compound  symmetry  method  result
PdAuSb  P4/nmm  DFT (LDA)  cell volume V (Z = 2) 120.7 Å³; volume per atom 20.12 Å³
tetragonal Ti2Cu3  P4/nmm, No. 129  hybrid DFT (HSE06)  cell volume V 137.4 Å³; number of formula units Z 2
perovskite gadolinium scandate  -  DFT (PBEsol)  cell volume V 245.9 Å³; number of formula units Z 4
rhombohedral InBPSb  R3m, No. 160  DFT (PBEsol)  cell volume V (hexagonal axes, 12 atoms) 257.7 Å³; volume per atom 21.47 Å³
Sc6Al2CN  Fm-3m  DFT (PBEsol)  cell volume V (40 atoms) 689.8 Å³
orthorhombic Ti3Ni2PdGe3  Amm2, No. 38  r2SCAN-L  cell volume V 260.8 Å³; number of formula units Z 2
NaCuO2  Fd-3m  hybrid DFT (HSE06)  cell volume V (Z = 16) 631.0 Å³
triclinic CuRe2O8·4H2O  P-1, No. 2  r2SCAN+rVV10  cell volume V 248.9 Å³; number of atoms in the cell 23